crystal; symmetry; system; functional; remark; result; lab value
TaNbBi2O10; Amm2; -; hybrid DFT (HSE06); -; calculated VBM–CBM gap 3.1 eV; -
α-germanium monoselenide; No. 62; free holes; r²SCAN+SOC; The undoped crystal's own electrons and holes change the coefficient by 10 μV/K or more up to 10¹⁸ per cm³ at 900 K, and the second set's often at heavier doping and lower temperature too. Those values hang on the gap, and on giving electrons and holes the same relaxation time. r2SCAN usually makes a gap too narrow. HSE06 gives these bands a gap of 1.34 eV; "peak τ-scaled power factor σS²/τ at 300 K 11 ×10¹⁰ W/(m K² s); peak τ-scaled power factor σS²/τ at 600 K 33 ×10¹⁰ W/(m K² s); peak τ-scaled power factor σS²/τ at 900 K 53 ×10¹⁰ W/(m K² s)"; -
Cs2Au2ThSe4; No. 12; -; r²SCAN+rVV10; -; volume per atom 30 Å^3/atom; -
MgNiFe2O6; No. 164; -; r²SCAN+U; the magnetic order is undecided; total magnetic moment per atom 0.0 μ_B/atom; -
m-zirconium dioxide; -; complex formed by zirconium-site niobium and oxygen-site nitrogen; PBE0; N_O–Nb_Zr(+6) may not be converged; E_bind for N_O⁵⁺ + Nb_Zr⁺ → (N_O–Nb_Zr)⁶⁺ (energy cost of separating the pair) -0.38 eV; -
Hf2Ti2C3; C2/m; neutral Ti vacancy, Ti-rich; DFT (r2SCAN); -; "unrelaxed E_form 6.27 eV; total magnetic moment change ΔM 0.0 μB"; -
RbHoS2; R-3m; at 300 K; r²SCAN+rVV10; -; "median heat-carrier MFP 29 nm; median v_g of heat-carrying phonons 2.0 km/s; median lifetime of heat-carrying phonons 14 ps"; -
chalcopyrite copper gallium selenide; -; vacancy on the copper sublattice, under the most favorable growth conditions for the defect; r²SCAN with HSE06 band edges; -; "formation energy E_f of the defect with charge 0 for a Fermi level at the top of the valence band 0.33 eV; formation energy E_f of the defect with charge -1 for a Fermi level at the top of the valence band 0.38 eV"; -
Ca2Ni3O8; C2/m; (110) surface, 15.0 Å film; BEEF-vdW; -; surface electron affinity 5.2 eV; -
Ca2Os3O8; No. 8; -; r²SCANh; -; "maximum on-site magnetic moment 0.56 μB; magnetisation μ_0M 0.00 T"; -
CaPt2GaSn; No. 129; -; DFT (r2SCAN); -; "per-atom electron population of the occupied Pt(5d) states 9.1; occupied Pt 5d band center relative to the Fermi level -3.62 eV; per-atom electron population of the occupied Ga(4s) states 1.2; occupied Ga 4s band center relative to the Fermi level -6.72 eV; per-atom electron population of the occupied Ga(4p) states 2.3; occupied Ga 4p band center relative to the Fermi level -3.46 eV"; -
α-trisodium hexahydroaluminate; -; -; DFT (r2SCAN); -; "highest lattice vibrational frequency 1590 cm-1; ⟨ω_ph⟩ 653 cm-1; Debye characteristic temperature from the first moment of the phonon spectrum 1253 K; maximum phonon gap width Δω_max 152 cm-1; zero-point energy 121.5 meV per atom; specific heat c_v at 298 K 1.32 J/g·K"; -
Al10Ge2O19; Cmc21; -; DFT (r2SCAN); -; "elastic constant C11 333 GPa; elastic constant C12 103 GPa; elastic constant C13 142 GPa; elastic constant C22 232 GPa; elastic constant C23 82.6 GPa; elastic constant C33 237 GPa"; -
LiTlNd2Mo4O16; No. 15; vacancy on the neodymium sublattice; hybrid DFT (HSE06); 4f levels left out; "(2-/3-) charge transition level above the VBM 1.26 eV; (2-/3-) charge transition level below the CBM 2.55 eV"; -
HfSiO4(100) (I4_1/amd)/MgH2(110) (P4_2/mnm) stack; -; -; r²SCAN+rVV10; -; "work of separation W_sep 1.00 J m-2; shortest nearest-neighbour distance across the interface 1.97 Å; interface dipole potential step ΔV -0.12 eV"; -
Li3SmBi2; P-3m1; -; DFT (r2SCAN); -; "zz component of the Bi electric-field-gradient tensor in its principal axis system 2.52 ×10²¹ V/m²; asymmetry parameter of the electric field gradient at Bi 0.00; modulus of the bismuth nuclear quadrupole coupling e²Qq/h 25.8 MHz; max. NQR freq. (Bi) 4.29 MHz"; -
CaAg5Zn2; No. 71; -; DFT (r2SCAN); -; "imaginary part of the interband dielectric function at 0.5 eV 94; imaginary part of the interband dielectric function at 0.75 eV 65; imaginary part of the interband dielectric function at 1 eV 42; imaginary part of the interband dielectric function at 1.25 eV 27; imaginary part of the interband dielectric function at 1.5 eV 16; imaginary part of the interband dielectric function at 2 eV 6.6"; -
niobium triselenide (NbSe3); No. 11; -; rev-vdW-DF2; -; "effective isotropic shear modulus μ 25.6 GPa; Young's modulus (isotropic average) 64.7 GPa; Poisson's ratio of a randomly oriented polycrystal 0.262; C11 55.4 GPa; C12 19.0 GPa; C13 28.4 GPa"; Young's modulus = 250 GPa (298 K, along chain axis, vibrating reed)
Na2SnGeCl6; No. 146; -; DFT (PBEsol); -; volume per atom 28 Å^3/atom; -
HgCdO2; No. 166; -; r²SCAN+SOC; The undoped crystal's own electrons and holes change the coefficient by 10 μV/K or more up to 10¹⁹ per cm³ at 900 K, and the second set's often at heavier doping and lower temperature too. Those values hang on the gap, and on giving electrons and holes the same relaxation time. r2SCAN usually makes a gap too narrow. HSE06 gives these bands a gap of 1.96 eV; "S_undoped(600 K) with DOS scattering -772 uV/K; S_undoped(900 K) with DOS scattering -509 uV/K"; -
KGe2N3; Cmc21; -; r²SCAN shifted to the HSE06 gap; -; "direct absorption onset at α = 1 μm⁻¹ 3.86 eV; calculated energy difference ΔE (absorption onset minus band gap) 0.62 eV; direct absorption onset at α = 10 μm⁻¹ 4.83 eV; 589 nm absorption coefficient due to k-conserving transitions 0.00 per μm; ideal PCE at 0.5 μm absorber thickness (direct transitions only) 0.5 %"; -
AlB2-type tantalum diboride; -; dilute tantalum-site vanadium; DFT (r2SCAN); -; "solution energy referenced to the solute chemical potential at saturation -0.20 eV; solute-induced volume change -2.6 Å³ per solute atom; impurity magnetic moment 1.2 μB"; -
Pt4SiB; No. 12; -; DFT (r2SCAN); -; elastic constant C46 15.0 GPa; -
β-chromium(III) arsenate; -; Cr 2p core level, reference: chromium, in space group 229; DFT (r2SCAN); -; initial-state core-level shift -1.03 eV; -
Y3AgAl3Sn2; No. 189; recoil-free γ-ray resonance absorption by tin-119; DFT (r2SCAN); -; "Sn isomer shift δ (vs. CaSnO3 or SnO2) 1.80 mm/s; quadrupolar splitting for Sn 1.21 mm/s; zz component of the Sn electric-field-gradient tensor in its principal axis system -14.6 ×10²¹ V/m²; asymmetry parameter of the electric field gradient at Sn 0.00"; -
MgCa2F6; No. 162; -3% [0001] uniaxial strain; N12-SX; -; calculated min. direct gap 9.178 eV; -
Sr6IrAu; No. 12; -; r²SCAN+rVV10; -; incompressibility 18 GPa; -
amorphous H0.32N0.31B0.22Si0.15 (ρ = 2.492 g/cm³); -; -; r²SCAN+rVV10; a learned potential made the glass; "Cahill-Watson-Pohl minimum thermal conductivity at T = 300 K 1.9 W/(m·K); Cahill–Pohl κ_min in the high-temperature limit 3.1 W/(m·K); v_L 10.1 km/s; shear wave velocity 5.75 km/s"; -
Sr2Pt6BC; No. 99; 1:1 superlattice; DFT (PBEsol); -; volume per atom 16 Å^3/atom; -
TiNb2Si2C5; No. 156; keeping the ZrNb2Si2C5 lattice; hybrid DFT (HSE06); -; wavenumber of the lowest-lying optical phonon at the Brillouin zone centre (negative if imaginary) 67.76 cm-1; -
TaIrSi2; No. 26; -; MS2; -; density of states within about 0.2 eV of the Fermi energy 0.304 states/eV per atom; -
Cs2PdH2; No. 58; -; r²SCAN+rVV10 shifted to the HSE06 gap; -; "index of refraction for a-polarized light (589 nm) 2.27; RI at 589 nm (along b) 2.00; c-axis refractive index at 589 nm 2.28"; -